Calculated properties

With PBEsol, we obtain for In$_3$AlAs$_4$ [P$\bar{4}$3m] a conventional cell volume of 214.0 Å³, a number of atoms in the cell of 8 and a volume per atom of 26.75 Å³.
Calculations on Ga$_2$Tb [P6/mmm] with r2SCAN yield a conventional cell volume of 63.00 Å³ and a number of atoms in the cell of 3.
Calculations on PdCo$_3$C [Pm$\bar{3}$m] with HSE06 yield a conventional cell volume of 57.00 Å³ and a number of formula units Z of 1.
With PBEsol, we obtain for CaBaPI [Pmm2] a conventional cell volume (4 atoms) of 176.8 Å³.
Calculations on Al$_2$Ga$_4$SbPAs$_4$ [C2] with PET-MAD-S 1.6+D3(BJ) (machine-learned potential) yield a conventional cell volume (24 atoms) of 552.1 Å³ and a volume per atom of 23.01 Å³.
Calculations on TlGaOs [I4mm] with r²SCAN+rVV10 yield a conventional cell volume of 105.2 Å³, a number of formula units Z of 2 and a volume per atom of 17.54 Å³.
With r2SCAN, we obtain for AuTa$_2$Hf [P4/nmm] a conventional cell volume (8 atoms) of 149.4 Å³.
With r2SCAN, we obtain for Pb2MgS3 [Amm2] a conventional cell volume of 598.1 Å³ and a number of formula units Z of 4.
With r²SCAN+rVV10, we obtain for Sb$_2$O$_2$S [P2$_1$/m] a conventional cell volume of 211.7 Å³, a number of atoms in the cell of 10 and a volume per atom of 21.17 Å³.
Calculations on MnMg$_4$O$_5$ [Immm] with HSE06 yield a conventional cell volume (20 atoms) of 192.4 Å³.
Calculations on ZrN$_2$O$_5$ [P$\bar{1}$] with HSE06+D3 yield a conventional cell volume of 961.3 Å³ and a number of atoms in the cell of 64.
Calculations on GaIn$_3$As$_4$ [R3m] with PBE yield a conventional cell volume (hexagonal axes) of 676.6 Å³ and a number of atoms in the cell of 24.
Calculations on SnTe$_2$ [P6$_3$mc] with rev-vdW-DF2 yield a conventional cell volume of 188.5 Å³, a number of atoms in the cell of 6 and a volume per atom of 31.42 Å³.
Calculations on zinc-blende GaSb with PBEsol yield a conventional cell volume of 228.4 Å³, a number of formula units Z of 4 and a volume per atom of 28.55 Å³.
With MACE-MPA-0+D3(BJ) (machine-learned potential), we obtain for KInO2 [P63/mmc] a conventional cell volume of 117.7 Å³ and a number of atoms in the cell of 8.
With PBEsol, we obtain for AuCuBa$_4$O$_4$Cl$_2$ [C2/m] a conventional cell volume (24 atoms) of 592.4 Å³.
Calculations on C [R$\bar{3}$m] with rev-vdW-DF2 yield a conventional cell volume (hexagonal axes, 12 atoms) of 108.2 Å³ and a volume per atom of 9.013 Å³.
Calculations on Zr$_2$InTlO$_6$ [Amm2] with PBEsol yield a conventional cell volume of 398.2 Å³ and a number of atoms in the cell of 20.
With HSE06, we obtain for CdZn2PBr3 [Pm, No. 6] a conventional cell volume of 200.4 Å³, a number of formula units Z of 1 and a volume per atom of 28.63 Å³.
Calculations on Ti3O3N [Pm-3m] with r2SCAN yield a conventional cell volume of 69.51 Å³ and a number of formula units Z of 1.
Calculations on Cu$_2$BiNaO$_4$ [P4/nmm] with r²SCAN+U yield a conventional cell volume (Z = 2) of 222.7 Å³ and a volume per atom of 13.92 Å³.
With r2SCAN, we obtain for CuSrGe$_3$ [Fmm2] a conventional cell volume of 399.2 Å³, a number of atoms in the cell of 20 and a volume per atom of 19.96 Å³.
Calculations on zircon-type VScO$_4$ with r²SCAN+U yield a conventional cell volume of 281.5 Å³ and a number of formula units Z of 4.
Calculations on Mg3SeTe2 [P3m1] with CHGNet 0.3.0+D3(BJ) (machine-learned potential) yield a conventional cell volume of 181.7 Å³, a number of formula units Z of 1 and a volume per atom of 30.28 Å³.